evGW0@r²SCAN run on C8H26Al2N4 (#2), P = 3 GPa finished: calculated Eg = 6.37 eV
r2SCAN run on NbIrCuGa (F-43m) finished: V/N = 14.6 Å³ per atom